1. Hf3ScTi4As4 [I4mm]: r2SCAN meta-GGA unit cell volume 415.5 Å³, number of atoms in the cell 24
2. Ba2ScTaO6 [Amm2]: DFT (PBE) unit cell volume (20 atoms) 290.4 Å³
3. Y4Ir3Au [P4/mmm]: PET-OMat-S (machine-learned potential) unit cell volume 167.4 Å³, number of formula units Z 1
4. KCo2As2 [I4/mmm]: r2SCAN meta-GGA unit cell volume 191.0 Å³, number of atoms in the cell 10, volume per atom 19.10 Å³
5. HfTi3Zr4N2 [Fmmm]: HSE03 unit cell volume 673.6 Å³, number of formula units Z 4
6. Sc4CoCu3 [P4/mmm]: vdW-DF-cx unit cell volume 127.9 Å³, number of formula units Z 1, volume per atom 15.99 Å³
7. TiNb [Cmmm]: DFT (PBEsol) unit cell volume (Z = 2) 67.74 Å³, volume per atom 16.94 Å³
8. Bi16O25 [I-42m]: r2SCAN+rVV10 unit cell volume 1329 Å³, number of formula units Z 2, volume per atom 16.21 Å³
9. Co2FeRuS5 [I-4m2]: r2SCAN+rVV10 unit cell volume 2280 Å³, number of formula units Z 16
10. ordered Cd0.5Zn0.5PtF6 [P-1]: SevenNet-0+D3(BJ) (machine-learned potential) unit cell volume 213.3 Å³, number of atoms in the cell 16, volume per atom 13.33 Å³
11. ScHSSe [Cmc21]: rev-vdW-DF2 unit cell volume (16 atoms) 343.1 Å³, volume per atom 21.44 Å³
12. BaSrTe2 [R3m]: r2SCAN meta-GGA unit cell volume (hexagonal axes) 490.9 Å³, number of formula units Z 3
13. TlCu4S3 [P4/mmm]: r2SCAN meta-GGA unit cell volume (Z = 1) 140.0 Å³
14. Zn7S2Te5 [R3m]: r2SCAN meta-GGA unit cell volume (hexagonal axes) 1089 Å³, number of atoms in the cell 42, volume per atom 25.93 Å³
15. RuO(SO4) [C2/c]: r2SCAN meta-GGA unit cell volume 322.0 Å³, number of atoms in the cell 28
16. Ti3Ru4Al [Pmmm]: r2SCAN meta-GGA unit cell volume (Z = 1) 113.0 Å³
17. CsRbKIrBr6 [F-43m]: LAK unit cell volume (40 atoms) 1397 Å³
18. LiLaTe2 [P21/c]: r2SCAN+rVV10 unit cell volume 478.1 Å³, number of atoms in the cell 16
19. RbTlI2 [P4/mmm]: r2SCAN+rVV10 unit cell volume (4 atoms) 155.2 Å³
20. Pd4Ru5O12 [P2/m]: r2SCAN meta-GGA unit cell volume 236.9 Å³, number of atoms in the cell 21
21. LaTc2Ge2 [C2/m]: r2SCAN meta-GGA unit cell volume (20 atoms) 387.0 Å³, volume per atom 19.35 Å³
22. Cr3Nb2WN6 [Cmmm]: PET-OMat-S (machine-learned potential) unit cell volume (Z = 2) 237.9 Å³, volume per atom 9.913 Å³
23. CaMg2Ni9 [R-3m]: r2SCAN meta-GGA unit cell volume (hexagonal axes) 469.8 Å³, number of atoms in the cell 36, volume per atom 13.05 Å³
24. NpMn2 [Fd-3m]: DFT (PBEsol) (remark: doubtful) unit cell volume (Z = 8) 316.7 Å³
25. cubic rubidium borohydride [F-43m]: vdW-DF2 unit cell volume (24 atoms) 342.5 Å³
26. RuGe [R-3m]: PET-OMAD-S (machine-learned potential) unit cell volume (hexagonal axes, 12 atoms) 190.7 Å³
27. LiGaSeS [I212121]: rev-vdW-DF2 unit cell volume (16 atoms) 349.9 Å³
28. Sr2AgMg [P21/m]: HSE06 hybrid DFT unit cell volume (8 atoms) 292.0 Å³, volume per atom 36.50 Å³
29. Ag2HgSiSe3S [Pmn21]: r2SCAN+rVV10 unit cell volume (16 atoms) 392.2 Å³
30. In18RuMoReO36 [P3]: HSEsol unit cell volume (Z = 1) 678.9 Å³
31. Ba5Ga5Si [P-6m2]: PET-OMAD-S (machine-learned potential) unit cell volume 315.2 Å³, number of formula units Z 1
32. Sc2Os3Ir [P63/mmc]: r2SCAN meta-GGA unit cell volume (Z = 2) 198.4 Å³